| Formula | Symmetry | System | Theory | Remark | Result |
|---|---|---|---|---|---|
| A15 AuV3 | - | +2% uniaxial strain along [110], other dimensions held | PBEsol | - | electronic density of states near the Fermi level (within about 0.2 eV) 1.775 states/eV per atom; energy relative to the unstrained structure 5.013 meV/atom; σ (uniaxial, tension positive) 5.693 GPa |
| TaSrBaN3 | #15 | - | r²SCAN | elastically unstable | C11 187 GPa; C12 62.7 GPa; C13 41.3 GPa; C22 172 GPa; C23 66.9 GPa; C33 220 GPa |
| Ta2Ba3O8 | #166 | - | r2SCANh | - | theoretical minimum direct band gap 6.09 eV; theoretical density 6.61 g/cc; formation energy with respect to competing phases 55 meV/atom |
| film of yttrium on InAlAs2(110) | - | - | r2SCAN with HSE06 band edges | this method failed a lab check: a barrier's change between two contacts on one III–V crystal; this method failed a lab check: a barrier's change between two nitrides or other such compounds on Si or Ge | electron barrier height 0.26 eV; hole barrier height 1.10 eV |
| Bi2OS2 | #129 | - | r2SCAN+rVV10 | - | bulk/shear modulus ratio 2.28; longitudinal wave velocity 3.86 km s⁻¹; speed of sound (transverse waves) 2.03 km s⁻¹; average sound speed v_avg 2.27 km s⁻¹; ΘD 242 K; amorphous limit of the lattice thermal conductivity 0.57 W/m-K |
| KInAs2O7 | P-1 | - | r²SCAN | - | bulk/shear modulus ratio 1.53; longitudinal wave velocity 4.18 km s⁻¹; speed of sound (transverse waves) 2.47 km s⁻¹; average sound speed v_avg 2.74 km s⁻¹; ΘD 329 K; amorphous limit of the lattice thermal conductivity 0.83 W/m-K |
| cubic Mg2Si | - | Si 2p3/2 core level | HSE06 | - | VBM-referenced binding energy (BE) 98.26 eV |
| LaSeS | #14 | - | r²SCAN | - | principal EFG component Vzz at the S site -3.10 ×10²¹ V/m²; ηQ(S) 0.56; abs(CQ) for S 5.20 MHz; highest nuclear quadrupole resonance frequency of sulfur 2.73 MHz |